crystal & symmetry & case & functional & result & experiment \\
\hline
tetragonal SnCdAg$_2$Te$_4$ & I-42m, tetragonal & - & r2SCAN+rVV10, harmonic & band-edge frequency ratio f$_{upper}$/f$_{lower}$ of the first phononic bandgap calculated with r2SCAN (1 if no gap exists) 1.07; r2SCAN ZPE 18.7 meV/atom; vib. entropy (298 K, r2SCAN) 387.2 J/(mol K) & - \\
orthorhombic CdLaRbTe$_3$ & Cmcm, orthorhombic & - & r2SCAN+rVV10, harmonic & band-edge frequency ratio f$_{upper}$/f$_{lower}$ of the first phononic bandgap calculated with r2SCAN (1 if no gap exists) 1; r2SCAN ZPE 16.6 meV/atom; vib. entropy (298 K, r2SCAN) 294.0 J/(mol K) & - \\
tetragonal strontium dioxide (SrO$_2$) & I4/mmm, tetragonal & - & r2SCAN, harmonic & band-edge frequency ratio f$_{upper}$/f$_{lower}$ of the first phononic bandgap calculated with r2SCAN (1 if no gap exists) 2.31; r2SCAN ZPE 48.5 meV/atom; vib. entropy (298 K, r2SCAN) 86.4 J/(mol K) & standard entropy 13 cal/(mol K) (single crystal, 298 K) \\
hexagonal Bi$_2$WLu$_6$ & P-62m, hexagonal & - & r2SCAN, harmonic & band-edge frequency ratio f$_{upper}$/f$_{lower}$ of the first phononic bandgap calculated with r2SCAN (1 if no gap exists) 1.1; r2SCAN ZPE 17.9 meV/atom; vib. entropy (298 K, r2SCAN) 414.0 J/(mol K) & - \\
trigonal Cu$_3$Li$_4$Ge$_2$C$_6$ & P321, trigonal & - & r2SCAN, harmonic & band-edge frequency ratio f$_{upper}$/f$_{lower}$ of the first phononic bandgap calculated with r2SCAN (1 if no gap exists) 1; r2SCAN ZPE 91.8 meV/atom; vib. entropy (298 K, r2SCAN) 322 J/(mol K) & - \\
Y2VO4(AsO4) & I-4m2 & - & r2SCAN, harmonic & band-edge frequency ratio f$_{upper}$/f$_{lower}$ of the first phononic bandgap calculated with r2SCAN (1 if no gap exists) 1.5; r2SCAN ZPE 73.1 meV/atom; vib. entropy (298 K, r2SCAN) 228 J/(mol K) & - \\
hexagonal In$_2$Te$_3$O$_9$ & P6$_3$/m, hexagonal & - & r2SCAN, harmonic & band-edge frequency ratio f$_{upper}$/f$_{lower}$ of the first phononic bandgap calculated with r2SCAN (1 if no gap exists) 1.18; r2SCAN ZPE 62.3 meV/atom; vib. entropy (298 K, r2SCAN) 339 J/(mol K) & - \\
Si2Se & Cmcm & - & r2SCAN+rVV10, harmonic & band-edge frequency ratio f$_{upper}$/f$_{lower}$ of the first phononic bandgap calculated with r2SCAN (1 if no gap exists) 1; r2SCAN ZPE 51.0 meV/atom; vib. entropy (298 K, r2SCAN) 79.2 J/(mol K) & - \\
cubic stannous sulfide (SnS) & P2$_1$3, cubic & - & r2SCAN+rVV10, harmonic & band-edge frequency ratio f$_{upper}$/f$_{lower}$ of the first phononic bandgap calculated with r2SCAN (1 if no gap exists) 1.43; r2SCAN ZPE 28.2 meV/atom; vib. entropy (298 K, r2SCAN) 77.4 J/(mol K) & SnS (Pnma): standard entropy 77 J/(mol K) (298 K, marked uncertain) \\
tetragonal ZnAcAsO & P4/nmm, tetragonal & - & r2SCAN, harmonic & band-edge frequency ratio f$_{upper}$/f$_{lower}$ of the first phononic bandgap calculated with r2SCAN (1 if no gap exists) 1.16; r2SCAN ZPE 34.2 meV/atom; vib. entropy (298 K, r2SCAN) 136.0 J/(mol K) & - \\
rhombohedral TaAgI$_6$ & R-3, rhombohedral & element: Ag & r2SCAN+rVV10, harmonic & band-edge frequency ratio f$_{upper}$/f$_{lower}$ of the first phononic bandgap calculated with r2SCAN (1 if no gap exists) 1.08; r2SCAN ZPE 15.6 meV/atom; vib. entropy (298 K, r2SCAN) 412.0 J/(mol K); centroid of the Ag-projected phonon DOS calculated with r2SCAN 55 cm-1; silver mean force constant ⟨F⟩ calculated with r2SCAN 24 N/m; r2SCAN rms vibrational amplitude of Ag per Cartesian direction at 0 K 0.0606 Å & - \\
ilmenite-type sodium metaniobate (NaNbO3) & - & - & r2SCAN, harmonic & band-edge frequency ratio f$_{upper}$/f$_{lower}$ of the first phononic bandgap calculated with r2SCAN (1 if no gap exists) 1; r2SCAN ZPE 66.2 meV/atom; vib. entropy (298 K, r2SCAN) 98.5 J/(mol K) & NaNbO3 (rhombic, Pbcm): standard entropy 117 J/(mol K) (298 K) \\
tetragonal PbBe$_{15}$Ge$_{16}$P$_{32}$ & P-4, tetragonal & - & r2SCAN, harmonic & band-edge frequency ratio f$_{upper}$/f$_{lower}$ of the first phononic bandgap calculated with r2SCAN (1 if no gap exists) 1.28; r2SCAN ZPE 60.0 meV/atom; vib. entropy (298 K, r2SCAN) 1338 J/(mol K) & - \\
cubic ZnAu$_2$Sc & Fm-3m, cubic & at: X & r2SCAN, harmonic & band-edge frequency ratio f$_{upper}$/f$_{lower}$ of the first phononic bandgap calculated with r2SCAN (1 if no gap exists) 1.23; r2SCAN ZPE 20.6 meV/atom; vib. entropy (298 K, r2SCAN) 185.6 J/(mol K); frequency of the softest phonon mode at X (r²SCAN meta-GGA, negative for an unstable mode) 15 cm-1 & - \\
PtAu2Al6 & Immm & - & r2SCAN, harmonic & band-edge frequency ratio f$_{upper}$/f$_{lower}$ of the first phononic bandgap calculated with r2SCAN (1 if no gap exists) 1.48; r2SCAN ZPE 38.1 meV/atom; vib. entropy (298 K, r2SCAN) 266.4 J/(mol K) & - \\
Sr2Cu2ZrSe5 & C2/m & - & r2SCAN+rVV10, harmonic & band-edge frequency ratio f$_{upper}$/f$_{lower}$ of the first phononic bandgap calculated with r2SCAN (1 if no gap exists) 1; r2SCAN ZPE 24.3 meV/atom; vib. entropy (298 K, r2SCAN) 395 J/(mol K) & - \\
potassium terbium copper telluride (KTb2CuTe4) & Cmcm, #63 & - & r2SCAN, harmonic & band-edge frequency ratio f$_{upper}$/f$_{lower}$ of the first phononic bandgap calculated with r2SCAN (1 if no gap exists) 1; r2SCAN ZPE 18.4 meV/atom; vib. entropy (298 K, r2SCAN) 368.8 J/(mol K) & - \\
tetragonal Zr$_3$Te$_2$ & I4/mmm, tetragonal & - & r2SCAN+rVV10, harmonic & band-edge frequency ratio f$_{upper}$/f$_{lower}$ of the first phononic bandgap calculated with r2SCAN (1 if no gap exists) 1; r2SCAN ZPE 26.6 meV/atom; vib. entropy (298 K, r2SCAN) 183.5 J/(mol K) & - \\
rhombohedral ordered Mg$_{0.5}$Hg$_{0.5}$Te$_{0.5}$Se$_{0.5}$ & R3m, rhombohedral & - & r2SCAN+rVV10, harmonic & band-edge frequency ratio f$_{upper}$/f$_{lower}$ of the first phononic bandgap calculated with r2SCAN (1 if no gap exists) 1.36; r2SCAN ZPE 24.3 meV/atom; vib. entropy (298 K, r2SCAN) 88.6 J/(mol K) & - \\
orthorhombic TiSc$_4$O$_8$ & Amm2, orthorhombic & - & r2SCAN, harmonic & band-edge frequency ratio f$_{upper}$/f$_{lower}$ of the first phononic bandgap calculated with r2SCAN (1 if no gap exists) 1; r2SCAN ZPE 71.0 meV/atom; vib. entropy (298 K, r2SCAN) 214 J/(mol K) & - \\
beta′-AgMg & - & - & r2SCAN, harmonic & band-edge frequency ratio f$_{upper}$/f$_{lower}$ of the first phononic bandgap calculated with r2SCAN (1 if no gap exists) 1.92; r2SCAN ZPE 27.7 meV/atom; vib. entropy (298 K, r2SCAN) 75.8 J/(mol K) & - \\
cubic rubidium hexaboride (RbB$_6$) & Pm-3m, cubic & - & r2SCAN, harmonic & band-edge frequency ratio f$_{upper}$/f$_{lower}$ of the first phononic bandgap calculated with r2SCAN (1 if no gap exists) 1.44; r2SCAN ZPE 100.7 meV/atom; vib. entropy (298 K, r2SCAN) 81.2 J/(mol K) & - \\
tetragonal SnThN & P4/nmm, tetragonal & - & r2SCAN+rVV10, harmonic & band-edge frequency ratio f$_{upper}$/f$_{lower}$ of the first phononic bandgap calculated with r2SCAN (1 if no gap exists) 1.66; r2SCAN ZPE 41.3 meV/atom; vib. entropy (298 K, r2SCAN) 102.6 J/(mol K) & - \\
orthorhombic NiYSi$_3$ & Cmmm, orthorhombic & - & r2SCAN, harmonic & band-edge frequency ratio f$_{upper}$/f$_{lower}$ of the first phononic bandgap calculated with r2SCAN (1 if no gap exists) 1.03; r2SCAN ZPE 46.7 meV/atom; vib. entropy (298 K, r2SCAN) 122.0 J/(mol K) & - \\
L12 Ni$_3$Ge & - & - & r2SCAN, harmonic & band-edge frequency ratio f$_{upper}$/f$_{lower}$ of the first phononic bandgap calculated with r2SCAN (1 if no gap exists) 1; r2SCAN ZPE 36.0 meV/atom; vib. entropy (298 K, r2SCAN) 115.6 J/(mol K) & - \\
orthorhombic W$_6$Y$_3$Sr$_4$Ba$_2$N$_{18}$ & Immm, orthorhombic & - & r2SCAN, harmonic & band-edge frequency ratio f$_{upper}$/f$_{lower}$ of the first phononic bandgap calculated with r2SCAN (1 if no gap exists) 1; r2SCAN ZPE 61.1 meV/atom; vib. entropy (298 K, r2SCAN) 742 J/(mol K) & - \\
cubic copper(I) arsenide (Cu$_3$As) & Pm-3m, cubic & - & r2SCAN, harmonic & band-edge frequency ratio f$_{upper}$/f$_{lower}$ of the first phononic bandgap calculated with r2SCAN (1 if no gap exists) 1; r2SCAN ZPE 24.4 meV/atom; vib. entropy (298 K, r2SCAN) 152.8 J/(mol K) & Cu3As (phase not stated): standard entropy 137.2 J/(mol K) (298 K) \\
Ba5SiI4 & I4/m & - & r2SCAN, harmonic & band-edge frequency ratio f$_{upper}$/f$_{lower}$ of the first phononic bandgap calculated with r2SCAN (1 if no gap exists) 1.23; r2SCAN ZPE 15.4 meV/atom; vib. entropy (298 K, r2SCAN) 511 J/(mol K) & - \\
Tm3O4F & R-3m & - & r2SCAN, harmonic & band-edge frequency ratio f$_{upper}$/f$_{lower}$ of the first phononic bandgap calculated with r2SCAN (1 if no gap exists) 1; r2SCAN ZPE 57.1 meV/atom; vib. entropy (298 K, r2SCAN) 184.0 J/(mol K) & - \\
cubic Ni$_{20}$Mg$_3$B$_6$ & Fm-3m, cubic & - & r2SCAN, harmonic & band-edge frequency ratio f$_{upper}$/f$_{lower}$ of the first phononic bandgap calculated with r2SCAN (1 if no gap exists) 1.1; r2SCAN ZPE 52.2 meV/atom; vib. entropy (298 K, r2SCAN) 650 J/(mol K); volumetric lattice heat capacity C$_V$/V at 298 K from r2SCAN harmonic phonons 3.54 MJ/(m³·K) & - \\
CaC2-type lanthanum carbide (LaC2) & - & - & r2SCAN, harmonic & band-edge frequency ratio f$_{upper}$/f$_{lower}$ of the first phononic bandgap calculated with r2SCAN (1 if no gap exists) 2.02; r2SCAN ZPE 73.6 meV/atom; vib. entropy (298 K, r2SCAN) 72.0 J/(mol K) & standard entropy 17 cal/(mol K) (298 K) \\
LaGa2 & P6/mmm & element: Ga & r2SCAN, harmonic & band-edge frequency ratio f$_{upper}$/f$_{lower}$ of the first phononic bandgap calculated with r2SCAN (1 if no gap exists) 1; r2SCAN ZPE 23.8 meV/atom; vib. entropy (298 K, r2SCAN) 120.6 J/(mol K); centroid of the Ga-projected phonon DOS calculated with r2SCAN 143 cm-1; gallium mean force constant ⟨F⟩ calculated with r2SCAN 103 N/m; r2SCAN rms vibrational amplitude of Ga per Cartesian direction at 0 K 0.0469 Å & - \\